Computed values

HSE06 with spin–orbit coupling predicts that hexagonal Rb3Sb (P63/mmc) has a undoped conductivity over relaxation time (a, 600 K) of 0.044 ×10¹⁸ per Ω m s, a undoped conductivity over relaxation time (a, 900 K) of 0.46 ×10¹⁸ per Ω m s, a undoped conductivity over relaxation time (c, 600 K) of 0.058 ×10¹⁸ per Ω m s and a undoped conductivity over relaxation time (c, 900 K) of 0.60 ×10¹⁸ per Ω m s.
r²SCAN with spin–orbit coupling predicts that DySe2 (P4/nmm) (remark: The undoped crystal's own electrons and holes change the coefficient by 10 μV/K or more up to 10²⁰ per cm³ at 300 K, up to 10²¹ at 600 K and up to 10²¹ at 900 K, and the second set's often at heavier doping and lower temperature too. Those values hang on the overlap, and on giving electrons and holes the same relaxation time. r2SCAN can close a real gap) has a undoped conductivity over relaxation time (a, 300 K) of 880 ×10¹⁸ per Ω m s, a undoped conductivity over relaxation time (a, 600 K) of 880 ×10¹⁸ per Ω m s, a undoped conductivity over relaxation time (a, 900 K) of 880 ×10¹⁸ per Ω m s, a undoped conductivity over relaxation time (c, 300 K) of 2.4 ×10¹⁸ per Ω m s, a undoped conductivity over relaxation time (c, 600 K) of 2.6 ×10¹⁸ per Ω m s and a undoped conductivity over relaxation time (c, 900 K) of 2.9 ×10¹⁸ per Ω m s.
r²SCAN with spin–orbit coupling gives Ba5P2O2 (Ima2) a undoped conductivity over relaxation time (a, 900 K) of 0.0011 ×10¹⁸ per Ω m s, a undoped conductivity over relaxation time (b, 900 K) of 0.00062 ×10¹⁸ per Ω m s and a undoped conductivity over relaxation time (c, 900 K) of 0.00087 ×10¹⁸ per Ω m s.
HSE06 with spin–orbit coupling predicts that Ga$_{4}$GeSb$_{2}$Te (I$\bar{4}$2m) has a undoped conductivity over relaxation time (600 K) of 0.0028 ×10¹⁸ per Ω m s and a undoped conductivity over relaxation time (900 K) of 0.062 ×10¹⁸ per Ω m s.
r²SCAN with spin–orbit coupling predicts that Sb$_{2}$Se$_{3}$ (antimony selenide) (R$\bar{3}$c) (remark: The undoped crystal's own electrons and holes change the coefficient by 10 μV/K or more up to 10¹⁸ per cm³ at 300 K, up to 10¹⁹ at 600 K and up to 10²⁰ at 900 K, and the second set's often at heavier doping and lower temperature too. Those values, of which some even have their sign reversed, hang on the gap, and on giving electrons and holes the same relaxation time. r2SCAN usually makes a gap too narrow. HSE06 gives these bands a gap of 0.30 eV) has a undoped conductivity over relaxation time (a, 300 K) of 0.58 ×10¹⁸ per Ω m s, a undoped conductivity over relaxation time (a, 600 K) of 3.6 ×10¹⁸ per Ω m s, a undoped conductivity over relaxation time (a, 900 K) of 8.0 ×10¹⁸ per Ω m s, a undoped conductivity over relaxation time (c, 300 K) of 0.31 ×10¹⁸ per Ω m s, a undoped conductivity over relaxation time (c, 600 K) of 2.0 ×10¹⁸ per Ω m s and a undoped conductivity over relaxation time (c, 900 K) of 4.7 ×10¹⁸ per Ω m s.
r²SCAN with spin–orbit coupling gives ZnInGaTeSe$_{3}$ (P1) a undoped conductivity over relaxation time (best conducting, 900 K) of 0.00066 ×10¹⁸ per Ω m s, a undoped conductivity over relaxation time (second, 900 K) of 0.00051 ×10¹⁸ per Ω m s and a undoped conductivity over relaxation time (third, 900 K) of 0.00037 ×10¹⁸ per Ω m s.
HSE06 with spin–orbit coupling gives ordered InAs$_{0.5}$P$_{0.5}$ (I$\bar{4}$2d) a undoped conductivity over relaxation time (a, 600 K) of 0.00065 ×10¹⁸ per Ω m s, a undoped conductivity over relaxation time (a, 900 K) of 0.021 ×10¹⁸ per Ω m s, a undoped conductivity over relaxation time (c, 600 K) of 0.00065 ×10¹⁸ per Ω m s and a undoped conductivity over relaxation time (c, 900 K) of 0.021 ×10¹⁸ per Ω m s.
r²SCAN with spin–orbit coupling predicts that SrCaSn (Pnma) (remark: The undoped crystal's own electrons and holes change the coefficient by 10 μV/K or more up to 10¹⁸ per cm³ at 600 K and up to 10¹⁹ at 900 K, and the second set's often at heavier doping and lower temperature too. Those values, of which some even have their sign reversed, hang on the gap, and on giving electrons and holes the same relaxation time. r2SCAN usually makes a gap too narrow. HSE06 gives these bands a gap of 0.64 eV) has a undoped conductivity over relaxation time (a, 300 K) of 3.6e-05 ×10¹⁸ per Ω m s, a undoped conductivity over relaxation time (a, 600 K) of 0.020 ×10¹⁸ per Ω m s, a undoped conductivity over relaxation time (a, 900 K) of 0.22 ×10¹⁸ per Ω m s, a undoped conductivity over relaxation time (b, 300 K) of 6.4e-05 ×10¹⁸ per Ω m s, a undoped conductivity over relaxation time (b, 600 K) of 0.040 ×10¹⁸ per Ω m s and a undoped conductivity over relaxation time (b, 900 K) of 0.43 ×10¹⁸ per Ω m s.